compound	space group	case	theory	remark	result
BaSi2O4(OH)2·2H2O	P21/c	(010) surface, ending in H (out of OH) over O, H, O (out of OH) and H, from the bulk band edges	r2SCAN	-	surface ionization energy 6.94 eV
Li4MnIrO6	C2	-	r2SCAN+U	-	magnitude of m_s(Mn) with SOC 2.71 μ_B
La4NS3Cl3	P63mc	Ge substituting for N, 1 in 4	HSE06	doubtful: it includes the strain energy of another functional's geometry	energy of substitution 6.45 eV
LaIr2Sn2	I4/mmm	-	r2SCAN	-	absorption cross section per unit volume of a small sphere in water from 400 to 700 nm 16 μm²/μm³; absorption cross section per unit volume of a small sphere in water from 700 to 1350 nm 9.2 μm²/μm³
Ta8CoSi3	P422	-	PBEsol	-	wavenumber of the lowest-lying optical phonon at the Brillouin zone centre (negative if imaginary) 97.33 1/cm
LaCuIn2	Cmcm	-	PBEsol	-	wavenumber of the lowest-lying optical phonon at the Brillouin zone centre (negative if imaginary) 62.45 1/cm
TaMoFe4	F-43m	-	r2SCAN	metallic, and in good metals electrons carry most of the heat	B/G ratio 1.80; longitudinal speed of sound 5.82 km/s; shear-wave speed c_s 3.29 km/s; average sound velocity 3.66 km/s; T_Debye 460 K; amorphous limit of the lattice thermal conductivity 1.2 W/m-K
SiAsS	P-1	-	r2SCAN+rVV10	-	Si 3p orbital occupancy per atom 2.3; As 4s orbital occupancy per atom 1.7; DOS-weighted average of E − E_VBM over occupied As 4s states -10.04 eV; As 4p orbital occupancy per atom 3.4; DOS-weighted average of E − E_VBM over occupied As 4p states -2.95 eV; S 3p orbital occupancy per atom 4.6
Nb6P2N	C2/m	-	r2SCAN	-	Nb-4d N(E_F) per eV per Nb atom 0.60; P-3p N(E_F) per eV per P atom 0.088; N-2p N(E_F) per eV per N atom 0.11
FePtAl2	P4/mmm	-	SevenNet-0 (machine-learned potential)	-	elastic stiffness constant C44 85.17 GPa; Poisson's ratio (Voigt–Reuss–Hill average) 0.375; longitudinal sound speed in the polycrystalline material 5.129 km/s; aggregate shear-wave velocity V_S 2.297 km/s; Debye temperature from elastic constants 328.3 K
La8IrPt2C	P2/m	-	r2SCAN	-	absorption cross section per unit volume of a small sphere in water from 400 to 700 nm 23 μm²/μm³; absorption cross section per unit volume of a small sphere in water from 700 to 1350 nm 6.8 μm²/μm³
calcite-type scandium borate	-	-	r2SCAN0	-	low-frequency dielectric constant 11.3